ThPd in Pnma, No. 62
functional: DFT-r2SCAN
bulk modulus: 106 GPa